First-principles data

## NaLiRaSnTe4 (space group I-4)
r²SCAN results
formation energy per atom: -1.1 eV per atom

## intermetallic Re5Al3 (space group P4/mmm)
r²SCAN, with independent particles results
extinction coefficient k of the film at 248 nm: 2.78
optical constant n of the film at a wavelength of 248 nm: 2.38

## CaCu4In (space group F-43m)
r²SCAN results
electric field gradient Vzz at Ca: 0.00 ×10²¹ V/m²
electric field gradient Vzz at Cu: -5.01 ×10²¹ V/m²
quadrupole asymmetry parameter for copper: 0.00
Cu NQCC (absolute value): 26.7 MHz
position of the highest-frequency peak in the copper NQR spectrum: 13.3 MHz
electric field gradient Vzz at In: 0.00 ×10²¹ V/m²

## strontium fluoride (SrF2) (space group Pnma)
r²SCAN results
electron effective mass mn* (density of states): 0.50 m₀
Nc at 300 K: 8.8e+18 cm⁻³
ΔE to next CB: 0.69 eV
effective hole mass: 5.0 m₀
m*_DOS,h: 6.5 m₀
hole effective density of states (Nv) at 300 K: 4.1e+20 cm⁻³

## Ti3Cu4Ga4 (space group Immm)
r²SCAN results
orbital-resolved DOS at EF for Ti 3d (eV⁻¹ per Ti atom): 1.08
orbital-resolved DOS at EF for Cu 3d (eV⁻¹ per Cu atom): 0.12
orbital-resolved DOS at EF for Ga 4s (eV⁻¹ per Ga atom): 0.016
orbital-resolved DOS at EF for Ga 4p (eV⁻¹ per Ga atom): 0.19

## Cs2Li3Br5 (space group C2/m)
r²SCAN+rVV10 shifted to the HSE06 gap results
n∞: 1.71
ε_inf: 2.92
real part of the complex refractive index at 589 nm: 1.74
birefringence in the long-wavelength limit: 0.011
refractive-index anisotropy at 589 nm: 0.012
Abbe's number: 39

## intermetallic Ti3Ni3In2Ga (space group Amm2)
MACE-MPA-0 (machine-learned potential) results
formation energy per atom: -0.4 eV per atom

## cubic Si3N4, O_N defect, in the growth that favours it most
r²SCAN with HSE06 band edges results
formation energy (EF = Eg/2): 1.00 eV